First-principles data

Q: What does r2SCAN+rVV10 give for K2CuP3S9 (P21/c)?
A: The unit cell volume is 1481 Å³ and the number of atoms in the cell is 60.